Simulation summary

[r2SCAN+rVV10 with HSE06 band edges] hexagonal Cr₂AlC (0001)/rhombohedral KNdTe₂ (101̄4) interface (remark: this method failed a lab check: a barrier's change between two metals on one substrate; 4f levels left out): n-type Schottky barrier = 0.09 eV, p-type Schottky barrier = 1.50 eV
[r2SCAN+rVV10 with HSE06 band edges] hexagonal NbAu₂ (112̄0)/cubic GaN (110) interface (remark: this method failed a lab check: a barrier's change between two metals on one substrate): n-type Schottky barrier = 1.15 eV, p-type Schottky barrier = 1.85 eV
[r2SCAN with HSE06 band edges] interface between Hf₅Ga₃ and Si (001) (remark: this method failed its lab check): n-type Schottky barrier = 0.43 eV, p-type Schottky barrier = 0.68 eV
[r2SCAN with HSE06 band edges] interface between Nb₂AlC and 6H-SiC (0001) (remark: this method failed its lab check): n-type Schottky barrier = 0.23 eV, p-type Schottky barrier = 2.68 eV
[r2SCAN with HSE06 band edges] interface between ZrZn and InGaP₂ (001) (remark: this method failed its lab check): n-type Schottky barrier = 0.90 eV, p-type Schottky barrier = 0.84 eV
[r2SCAN+rVV10 with HSE06 band edges] R-3m Bi(0001) on F-43m ZnS(100) (remark: this method failed a lab check: a barrier's change between two metals on one substrate): n-type Schottky barrier = 1.86 eV, p-type Schottky barrier = 1.54 eV; vs measured: Bi on ZnS: Schottky barrier for electrons = 1.14 eV (300 K, n-type, highest reported value)
[r2SCAN with HSE06 band edges] interface between PdCoO₂ and ZnO (0001̄) (remark: this method failed its lab check): n-type Schottky barrier = 1.79 eV, p-type Schottky barrier = 0.71 eV
[r2SCAN+rVV10 with HSE06 band edges] Be (0001) in contact with rock salt-structured LiCl (001): n-type Schottky barrier = 5.17 eV
[r2SCAN+rVV10 with HSE06 band edges] fcc Cu (100)/cubic MgSe (100) interface (remark: this method failed a lab check: a barrier's change between two metals on one substrate): n-type Schottky barrier = 0.49 eV, p-type Schottky barrier = 2.05 eV
[r2SCAN with HSE06 band edges] interface between ZrSi₂ and CdS (101̄0) (remark: this method failed a lab check: a barrier's change between two contacts on one III–V crystal; this method failed a lab check: a barrier's change between two nitrides or other such compounds on Si or Ge): n-type Schottky barrier = 0.234 eV, p-type Schottky barrier = 1.93 eV
[r2SCAN+rVV10 with HSE06 band edges] hexagonal WN (0001)/orthorhombic Ag₂SO₄ (001) interface (remark: this method failed a lab check: a barrier's change between two metals on one substrate): n-type Schottky barrier = 1.29 eV, p-type Schottky barrier = 1.88 eV
[r2SCAN+rVV10 with HSE06 band edges] P6/mmm ThIr5(0001) on R3m InSe(0001) (remark: this method failed a lab check: a barrier's change between two metals on one substrate): n-type Schottky barrier = 0.418 eV, p-type Schottky barrier = 0.706 eV
[r2SCAN+rVV10 with HSE06 band edges] cubic ScAs (100)/tetragonal MgAs₄ (101) interface (remark: this method failed a lab check: a barrier's change between two metals on one substrate): n-type Schottky barrier = 1.03 eV, p-type Schottky barrier = 0.370 eV
[r2SCAN+rVV10 with HSE06 band edges] Cu (111) in contact with scheelite-structured SrMoO₄ (001): n-type Schottky barrier = 0.89 eV
[r2SCAN+rVV10 with HSE06 band edges] Pd (001) in contact with lithium niobate-structured LiNbO₃ (112̄0): n-type Schottky barrier = 1.41 eV
[r2SCAN+rVV10 with HSE06 band edges] Tl (101̄0)/1L-MoS₂ (remark: this method failed a lab check: a barrier's change between two contacts, against spectra): n-type Schottky barrier = 0.249 eV, p-type Schottky barrier = 1.83 eV
[r2SCAN+rVV10 with HSE06 band edges] orthorhombic PtSi (101)/cubic BP (110) interface (remark: this method failed a lab check: a barrier's change between two metals on one substrate): n-type Schottky barrier = 1.13 eV, p-type Schottky barrier = 0.82 eV
[r2SCAN with HSE06 band edges] interface between Pd₃Pb and Si (001) (remark: this method failed its lab check): n-type Schottky barrier = 0.60 eV, p-type Schottky barrier = 0.52 eV
[r2SCAN+rVV10 with HSE06 band edges] Ga (010) in contact with ZrO₂ (1̄11) (baddeleyite type): n-type Schottky barrier = 1.47 eV
[r2SCAN with HSE06 band edges] interface between TiPt₃ and N-terminated diamond (001) (remark: this method failed its lab check): n-type Schottky barrier = 3.61 eV, p-type Schottky barrier = 1.68 eV
[r2SCAN+rVV10 with HSE06 band edges] Fm-3m LaSb(100) on I41/a CaWO4(001) (remark: this method failed a lab check: a barrier's change between two metals on one substrate): n-type Schottky barrier = 0.77 eV, p-type Schottky barrier = 4.81 eV
[r2SCAN with hybrid band edges] 4H-SiC/Ho₂Ti₂O₇ interface (remark: a learned potential made the glass; this method failed a lab check: barrier for electrons; 4f levels left out): conduction band discontinuity (barrier for electrons) = -0.034 eV
[r2SCAN with hybrid band edges] Si/Ga₂Zr₂O₇ interface (remark: a learned potential made the glass; this method failed its lab check): conduction band discontinuity (barrier for electrons) = 0.515 eV, valence band discontinuity (barrier for holes) = 4.017 eV
[r2SCAN with HSE06 band edges] interface between Pd₂Si and InGaAs₂ (001) (remark: this method failed a lab check: a barrier's change between two contacts on one III–V crystal; this method failed a lab check: a barrier's change between two nitrides or other such compounds on Si or Ge): n-type Schottky barrier = -0.01 eV, p-type Schottky barrier = 0.53 eV